{"formula": "SnPbGeCSi8", "sg": "P1", "xc": "DFT (LDA)", "remark": "doubtful: it includes the strain energy of another functional's geometry", "energy of mixing ΔE_mix (reference states: SnPbGe2Si8 and SnPbC2Si8, both in space group P1) [meV/atom]": 23.87}